| Crystal | Space group | Theory | Result |
|---|---|---|---|
| MgCdO2 | R3m | r2SCAN | conventional cell volume (hexagonal axes) 168.2 Å³; number of formula units Z 3; volume per atom 14.02 Å³ |
| ordered Hf0.5Ti0.5Ge | No. 166 | PBE | conventional cell volume (hexagonal axes, 12 atoms) 225.2 Å³; volume per atom 18.77 Å³ |
| rubidium manganese chloride (RbMnCl3) | No. 221 | MS1 | conventional cell volume 130.9 Å³; number of atoms in the cell 5 |
| GeSi7C2 | No. 44 | HSE12s | conventional cell volume 312.0 Å³; number of formula units Z 2 |